Calculated properties

r²SCAN + spin-orbit coupling predicts that Cs2Se3Zr (space group Cmcm) has an intrinsic a-axis conductivity per unit relaxation time (σ_a/τ) at T = 900 K of 1.9e-05 ×10¹⁸ per Ω m s, a ratio of b-axis electrical conductivity to relaxation time at 900 K without doping of 2.9e-05 ×10¹⁸ per Ω m s and an intrinsic c-axis conductivity per unit relaxation time (σ_c/τ) at T = 900 K of 0.0013 ×10¹⁸ per Ω m s.
r²SCAN + spin-orbit coupling predicts that Cu2Ga2S3Se (space group C2) (remark: The undoped crystal's own electrons and holes change the coefficient by 10 μV/K or more up to 10¹⁸ per cm³ at 900 K, and the second set's often at heavier doping and lower temperature too. Those values hang on the gap, and on giving electrons and holes the same relaxation time. r2SCAN usually makes a gap too narrow. HSE06 gives these bands a gap of 1.93 eV) has an undoped conductivity σ divided by scattering time τ at 600 K of 0.00013 ×10¹⁸ per Ω m s and an undoped conductivity σ divided by scattering time τ at 900 K of 0.0083 ×10¹⁸ per Ω m s.
r²SCAN + spin-orbit coupling gives TaTc (space group Pm-3m) (remark: The undoped crystal's own electrons and holes change the coefficient by 10 μV/K or more up to 10²¹ per cm³ at 300 K, up to 10²¹ at 600 K and up to 10²¹ at 900 K, and the second set's often at heavier doping and lower temperature too. Those values hang on the overlap, and on giving electrons and holes the same relaxation time. HSE06 gives these bands no gap) an undoped conductivity σ divided by scattering time τ at 300 K of 560 ×10¹⁸ per Ω m s, an undoped conductivity σ divided by scattering time τ at 600 K of 560 ×10¹⁸ per Ω m s and an undoped conductivity σ divided by scattering time τ at 900 K of 560 ×10¹⁸ per Ω m s.
HSE06 + spin-orbit coupling predicts that α-Na2S2 (space group P-62m) has an intrinsic a-axis conductivity per unit relaxation time (σ_a/τ) at T = 900 K of 1.8e-05 ×10¹⁸ per Ω m s and an intrinsic c-axis conductivity per unit relaxation time (σ_c/τ) at T = 900 K of 0.00027 ×10¹⁸ per Ω m s.
HSE06 + spin-orbit coupling predicts that wurtzite GeSi (space group P63mc) has an undoped conductivity σ divided by scattering time τ at 600 K of 0.0014 ×10¹⁸ per Ω m s and an undoped conductivity σ divided by scattering time τ at 900 K of 0.053 ×10¹⁸ per Ω m s.
HSE06 + spin-orbit coupling predicts that ReTe2 (space group P-1) has a conductivity-to-relaxation-time ratio (undoped, most conductive direction, 600 K) of 0.0053 ×10¹⁸ per Ω m s, a conductivity-to-relaxation-time ratio (undoped, most conductive direction, 900 K) of 0.12 ×10¹⁸ per Ω m s, an intrinsic conductivity per relaxation time σ/τ at 600 K along the second most conductive axis of 0.0036 ×10¹⁸ per Ω m s, an intrinsic conductivity per relaxation time σ/τ at 900 K along the second most conductive axis of 0.079 ×10¹⁸ per Ω m s, a σ/τ (no doping, third principal direction, T = 600 K) of 0.0029 ×10¹⁸ per Ω m s and a σ/τ (no doping, third principal direction, T = 900 K) of 0.073 ×10¹⁸ per Ω m s.
HSE06 + spin-orbit coupling gives AsIn3Se3 (space group Pmn21) an undoped conductivity σ divided by scattering time τ at 600 K of 0.00028 ×10¹⁸ per Ω m s and an undoped conductivity σ divided by scattering time τ at 900 K of 0.013 ×10¹⁸ per Ω m s.
HSE06 + spin-orbit coupling gives Al3Ir (space group P63/mmc) an undoped conductivity σ divided by scattering time τ at 300 K of 220 ×10¹⁸ per Ω m s, an undoped conductivity σ divided by scattering time τ at 600 K of 220 ×10¹⁸ per Ω m s and an undoped conductivity σ divided by scattering time τ at 900 K of 220 ×10¹⁸ per Ω m s.
r²SCAN + spin-orbit coupling predicts that AgCd2InS4 (space group I-42m) (remark: The undoped crystal's own electrons and holes change the coefficient by 10 μV/K or more up to 10¹⁸ per cm³ at 900 K, and the second set's often at heavier doping and lower temperature too. Those values hang on the gap, and on giving electrons and holes the same relaxation time. r2SCAN usually makes a gap too narrow. HSE06 gives these bands a gap of 1.77 eV) has an intrinsic a-axis conductivity per unit relaxation time (σ_a/τ) at T = 600 K of 8e-05 ×10¹⁸ per Ω m s, an intrinsic a-axis conductivity per unit relaxation time (σ_a/τ) at T = 900 K of 0.0064 ×10¹⁸ per Ω m s, an intrinsic c-axis conductivity per unit relaxation time (σ_c/τ) at T = 600 K of 8.4e-05 ×10¹⁸ per Ω m s and an intrinsic c-axis conductivity per unit relaxation time (σ_c/τ) at T = 900 K of 0.0066 ×10¹⁸ per Ω m s.
r²SCAN + spin-orbit coupling predicts that RhSi3Tb (space group I4mm) (remark: The undoped crystal's own electrons and holes change the coefficient by 10 μV/K or more up to 10²¹ per cm³ at 300 K, up to 10²¹ at 600 K and up to 10²¹ at 900 K, and the second set's often at heavier doping and lower temperature too. Those values hang on the overlap, and on giving electrons and holes the same relaxation time. In the DFT code and without spin-orbit coupling, HSE06 gives these bands no gap) has an undoped conductivity σ divided by scattering time τ at 300 K of 390 ×10¹⁸ per Ω m s, an undoped conductivity σ divided by scattering time τ at 600 K of 390 ×10¹⁸ per Ω m s and an undoped conductivity σ divided by scattering time τ at 900 K of 400 ×10¹⁸ per Ω m s.
r²SCAN + spin-orbit coupling predicts that TiP2 (space group Pnma) (remark: The undoped crystal's own electrons and holes change the coefficient by 10 μV/K or more up to 10²¹ per cm³ at 300 K, up to 10²¹ at 600 K and up to 10²¹ at 900 K, and the second set's often at heavier doping and lower temperature too. Those values, of which some even have their sign reversed, hang on the overlap, and on giving electrons and holes the same relaxation time. r2SCAN can close a real gap) has an intrinsic a-axis conductivity per unit relaxation time (σ_a/τ) at T = 300 K of 110 ×10¹⁸ per Ω m s, an intrinsic a-axis conductivity per unit relaxation time (σ_a/τ) at T = 600 K of 120 ×10¹⁸ per Ω m s, an intrinsic a-axis conductivity per unit relaxation time (σ_a/τ) at T = 900 K of 130 ×10¹⁸ per Ω m s, a ratio of b-axis electrical conductivity to relaxation time at 600 K without doping of 130 ×10¹⁸ per Ω m s and a ratio of b-axis electrical conductivity to relaxation time at 900 K without doping of 140 ×10¹⁸ per Ω m s.
r²SCAN + spin-orbit coupling gives BiInSe3 (space group R3m) (remark: The undoped crystal's own electrons and holes change the coefficient by 10 μV/K or more up to 10¹⁸ per cm³ at 600 K and up to 10¹⁹ at 900 K, and the second set's often at heavier doping and lower temperature too. Those values hang on the gap, and on giving electrons and holes the same relaxation time. r2SCAN usually makes a gap too narrow. HSE06 gives these bands a gap of 0.64 eV) an undoped conductivity σ divided by scattering time τ at 300 K of 5.3e-05 ×10¹⁸ per Ω m s, an undoped conductivity σ divided by scattering time τ at 600 K of 0.020 ×10¹⁸ per Ω m s and an undoped conductivity σ divided by scattering time τ at 900 K of 0.20 ×10¹⁸ per Ω m s.
r²SCAN + spin-orbit coupling gives BiCa4OSb (space group I4mm) (remark: The undoped crystal's own electrons and holes change the coefficient by 10 μV/K or more up to 10¹⁸ per cm³ at 900 K, and the second set's often at heavier doping and lower temperature too. Those values hang on the gap, and on giving electrons and holes the same relaxation time. r2SCAN usually makes a gap too narrow. HSE06 gives these bands a gap of 1.09 eV) an intrinsic a-axis conductivity per unit relaxation time (σ_a/τ) at T = 600 K of 0.0010 ×10¹⁸ per Ω m s, an intrinsic a-axis conductivity per unit relaxation time (σ_a/τ) at T = 900 K of 0.030 ×10¹⁸ per Ω m s, an intrinsic c-axis conductivity per unit relaxation time (σ_c/τ) at T = 600 K of 0.00030 ×10¹⁸ per Ω m s and an intrinsic c-axis conductivity per unit relaxation time (σ_c/τ) at T = 900 K of 0.0094 ×10¹⁸ per Ω m s.
HSE06 + spin-orbit coupling gives S2Sc2Te (space group Immm) an undoped conductivity σ divided by scattering time τ at 900 K of 0.00087 ×10¹⁸ per Ω m s.
r²SCAN+U + spin-orbit coupling predicts that NiO6SrTe (space group P312) (remark: The holes are so heavy that they may hop rather than move in bands, which the calculation assumes) has an intrinsic a-axis conductivity per unit relaxation time (σ_a/τ) at T = 900 K of 9.1e-05 ×10¹⁸ per Ω m s and an intrinsic c-axis conductivity per unit relaxation time (σ_c/τ) at T = 900 K of 5.3e-05 ×10¹⁸ per Ω m s.
HSE06 + spin-orbit coupling predicts that GeSeSn4Te4 (space group R3m) has an undoped conductivity σ divided by scattering time τ at 300 K of 0.070 ×10¹⁸ per Ω m s, an undoped conductivity σ divided by scattering time τ at 600 K of 0.84 ×10¹⁸ per Ω m s and an undoped conductivity σ divided by scattering time τ at 900 K of 2.7 ×10¹⁸ per Ω m s.